Computed values

r²SCAN+rVV10 with HSE06 band edges run on cadmium telluride (P6422, No. 181), Li replacing Cd finished: acceptor level (0/−1) above Ev = 0.01 eV, acceptor level (0/−1) below Ec = 0.91 eV; vs measured: CdTe (F-43m): defect level above the valence band 57.8 meV (for Li, acceptor, substitutional, photoluminescence), defect level above the valence band 58 meV (for Li, acceptor, Cd site, photoluminescence)
HSE run on aluminum nitride, pair made of Ca replacing Al and an Al vacancy (remark: Ca_Al–v_Al(+2) can rearrange into a lower defect; the host may rearrange around Ca_Al–v_Al(+2); Ca_Al–v_Al(+1) can rearrange into a lower defect; the host may rearrange around Ca_Al–v_Al(+1); Ca_Al–v_Al can rearrange into a lower defect) finished: double donor level (+2/+1) above Ev = 0.69 eV, double donor level (+2/+1) below Ec = 4.91 eV
DD-RSH-CAM run on zinc pyroarsenate (C2/c, No. 15), Mo replacing As, at (0.07, 0.48, 0.87), Wyckoff 8f finished: donor level (+1/0) above Ev = 4.57 eV, donor level (+1/0) below Ec = 1.84 eV, acceptor level (0/−1) above Ev = 5.80 eV, acceptor level (0/−1) below Ec = 0.61 eV
DD-RSH-CAM run on podlesnoite (BaC2Ca2F2O6), O vacancy, 16h position, fractional coordinates 0.2, 0.16, 0.13 finished: double donor level (+2/+1) above Ev = 3.85 eV, double donor level (+2/+1) below Ec = 6.08 eV, donor level (+1/0) above Ev = 4.73 eV, donor level (+1/0) below Ec = 5.20 eV, acceptor level (0/−1) above Ev = 7.85 eV, acceptor level (0/−1) below Ec = 2.09 eV
HSE run on La6MoO12 (R-3, No. 148), Ce replacing La (remark: further charges may be stable) finished: donor level (+1/0) above Ev = 2.80 eV, donor level (+1/0) below Ec = 0.93 eV
r²SCAN with HSE06 band edges run on CdCu2S2SiTe2 (Fmm2, No. 42), H at an interstitial site finished: transition level (+1/−1) above Ev = 0.56 eV, transition level (+1/−1) below Ec = 0.60 eV
HSE run on BaCaP2Zn (Cmc21, No. 36), Pr replacing Ca (remark: 4f levels left out) finished: donor level (+1/0) above Ev = 1.18 eV, donor level (+1/0) below Ec = 0.02 eV
HSE run on Al2MgSe4 (R-3m, No. 166), Se vacancy, on the 6c site with fractional coordinates (0, 0, 0.3) (remark: further charges may be stable) finished: double donor level (+2/+1) above Ev = 0.78 eV, double donor level (+2/+1) below Ec = 1.30 eV, donor level (+1/0) above Ev = 0.78 eV, donor level (+1/0) below Ec = 1.30 eV
DD-RSH-CAM run on Ba3O6PtZn (R-3c, No. 167), O vacancy (remark: further charges may be stable) finished: double donor level (+2/+1) above Ev = 1.16 eV, double donor level (+2/+1) below Ec = 4.38 eV, donor level (+1/0) above Ev = 2.18 eV, donor level (+1/0) below Ec = 3.35 eV
HSE run on aluminum arsenide, Al antisite on the As site finished: double donor level (+2/+1) above Ev = 0.27 eV, double donor level (+2/+1) below Ec = 1.82 eV, donor level (+1/0) above Ev = 0.69 eV, donor level (+1/0) below Ec = 1.40 eV, acceptor level (0/−1) above Ev = 1.13 eV, acceptor level (0/−1) below Ec = 0.97 eV
DD-RSH-CAM run on C20H44Li2N4 (P-1, No. 2), H vacancy finished: donor level (+1/0) above Ev = 0.82 eV, donor level (+1/0) below Ec = 5.76 eV, acceptor level (0/−1) above Ev = 4.21 eV, acceptor level (0/−1) below Ec = 2.37 eV
r²SCAN with HSE06 band edges run on AgAlSe4Zn2 (I-42m, No. 121), N replacing Se (remark: further charges may be stable) finished: acceptor level (0/−1) above Ev = 0.37 eV, acceptor level (0/−1) below Ec = 1.84 eV
r²SCAN+rVV10 with HSE06 band edges run on BaZnSnS4 (Fdd2), Sb on Sn's site, site 16b at 0.11 0.38 0.75 finished: donor level (+1/0) above Ev = 1.82 eV, donor level (+1/0) below Ec = 1.60 eV, acceptor level (0/−1) above Ev = 2.14 eV, acceptor level (0/−1) below Ec = 1.28 eV
r²SCAN run on hafnon (hafnium silicate), La replacing Hf finished: donor level (+1/0) above Ev = -0.12 eV, acceptor level (0/−1) above Ev = 0.12 eV
DD-RSH-CAM run on Mg4N4Ti (P-1, No. 2), interstitial Ti finished: transition level (+4/+3) above Ev = 1.83 eV, transition level (+4/+3) below Ec = 1.42 eV
HSE run on Ag5S6Sr2Y (C2/m, No. 12), Y antisite on the Sr site (remark: further charges may be stable) finished: donor level (+1/0) above Ev = 2.26 eV, donor level (+1/0) below Ec = 0.03 eV
DD-RSH-CAM run on GaIn3O6 (R-3, No. 148), H at an interstitial site finished: donor level (+1/0) above Ev = 4.07 eV, donor level (+1/0) below Ec = 0.02 eV
PBE0 run on wurtzite beryllium oxide, pair made of B replacing Be and an O vacancy (remark: B_Be–v_O can rearrange into a lower defect) finished: transition level (+3/+1) above Ev = 3.76 eV, transition level (+1/−1) above Ev = 7.16 eV
r²SCAN+rVV10 with HSE06 band edges run on AgBiP2S6 (P-1, No. 2), S vacancy, Wyckoff position 2i (0.18, 0.82, 0.08) (remark: further charges may be stable) finished: transition level (+2/0) above Ev = 0.48 eV, transition level (+2/0) below Ec = 1.43 eV, transition level (0/−2) above Ev = 1.59 eV, transition level (0/−2) below Ec = 0.32 eV
r²SCAN with HSE06 band edges run on Sr3Mg2Cu2As4 (P-3m1), Li on Sr's site, site 2c at 0 0 0.27 finished: acceptor level (0/−1) above Ev = 0.02 eV, acceptor level (0/−1) below Ec = 0.98 eV
r²SCAN with HSE06 band edges run on Sc2TeO6 (P42/mnm), Nd on Sc's site (remark: 4f levels left out) finished: donor level (+1/0) above Ev = 0.46 eV, donor level (+1/0) below Ec = 3.89 eV, transition level (0/−2) above Ev = 3.50 eV, transition level (0/−2) below Ec = 0.84 eV
HSE run on monoclinic silicon arsenide, Se replacing As, Wyckoff position 4i (0.04, 0, 0.32) finished: transition level (+1/−1) above Ev = 1.21 eV, transition level (+1/−1) below Ec = 0.31 eV
HSE run on β-Si3N4 (P63/m), vacancy of Si next to interstitial O (remark: the host may rearrange around v_Si–O_i(-5); v_Si–O_i(-5) may not be converged; the host may rearrange around v_Si–O_i(-6); v_Si–O_i(-6) may not be converged; v_Si–O_i can rearrange into a lower defect) finished: transition level (−5/−6) above Ev = 4.25 eV, transition level (−5/−6) below Ec = 1.52 eV
r²SCAN with HSE06 band edges run on columbite-type magnesium metavanadate, Cl replacing O, 8d site (0.1, 0.4, 0.05) (remark: further charges may be stable) finished: donor level (+1/0) above Ev = 2.63 eV, donor level (+1/0) below Ec = 0.93 eV
r²SCAN+rVV10 with HSE06 band edges run on CdCON2H4Cl2 (P-1), O on N's site, site 2i at 0.23 0.84 0.42 finished: donor level (+1/0) above Ev = 3.77 eV, donor level (+1/0) below Ec = 1.48 eV
HSE run on zinc-blende beryllium selenide, Se vacancy finished: double donor level (+2/+1) above Ev = 1.80 eV, double donor level (+2/+1) below Ec = 1.70 eV, donor level (+1/0) above Ev = 1.90 eV, donor level (+1/0) below Ec = 1.59 eV
HSE run on alpha-As2Te3 (C2/m), Ni on As's site, site 4i at 0.29 0 0.86 finished: donor level (+1/0) above Ev = 0.06 eV, donor level (+1/0) below Ec = 0.68 eV, acceptor level (0/−1) above Ev = 0.18 eV, acceptor level (0/−1) below Ec = 0.56 eV
HSE run on MgZnS2 (P-4m2), S vacancy (remark: further charges may be stable) finished: transition level (+2/0) above Ev = 2.03 eV, transition level (+2/0) below Ec = 1.78 eV, acceptor level (0/−1) above Ev = 3.57 eV, acceptor level (0/−1) below Ec = 0.24 eV
HSE run on C (Fd-3m), interstitial C next to interstitial H finished: donor level (+1/0) above Ev = 1.09 eV, donor level (+1/0) below Ec = 4.22 eV, acceptor level (0/−1) above Ev = 4.24 eV, acceptor level (0/−1) below Ec = 1.06 eV
r²SCAN with HSE06 band edges run on La2O5Pd2 (P42/m, No. 84), La vacancy (remark: further charges may be stable) finished: triple acceptor level (−2/−3) above Ev = 1.06 eV, triple acceptor level (−2/−3) below Ec = 1.82 eV
HSE run on 4H-silicon carbide, pair made of a C vacancy and a C vacancy finished: donor level (+1/0) above Ev = 1.67 eV, donor level (+1/0) below Ec = 1.47 eV, acceptor level (0/−1) above Ev = 2.37 eV, acceptor level (0/−1) below Ec = 0.77 eV, double acceptor level (−1/−2) above Ev = 2.80 eV, double acceptor level (−1/−2) below Ec = 0.34 eV
HSE run on Ba2C6CaN6O6 (R-3, No. 148), F replacing O (remark: further charges may be stable) finished: transition level (+1/−1) above Ev = 3.77 eV, transition level (+1/−1) below Ec = 2.26 eV